formula & space group & case & functional & remark & result \\
\hline
La$_2$Ir$_4$SnGe$_3$ & P$\bar{4}$m2 & - & r2SCAN & - & Fermi-level DOS projected onto La 5d orbitals (per eV per La atom) 0.55; Fermi-level DOS projected onto La 4f orbitals (per eV per La atom) 0.075; Fermi-level DOS projected onto Ir 5d orbitals (per eV per Ir atom) 0.41; Fermi-level DOS projected onto Sn 5s orbitals (per eV per Sn atom) 0.032; Fermi-level DOS projected onto Sn 5p orbitals (per eV per Sn atom) 0.39; Fermi-level DOS projected onto Ge 4s orbitals (per eV per Ge atom) 0.042 \\
Ba$_3$SiO$_5$ & I4/mcm & 300 K & r2SCAN & - & force from third-order IFCs as % of that from second-order IFCs at classical thermal displacements 16 \\
P6/mmm YSi2(10-11) on Pnma La2TiO5(001) & - & - & r2SCAN+rVV10 & this method failed a lab check: work of separation & work of separation per unit area 1.35 J/m^2 \\
Hf3TaSe4Te4 & Cm & - & MS1 & doubtful: it includes the strain energy of another functional's geometry & ΔH$_f$ -0.92 eV/atom \\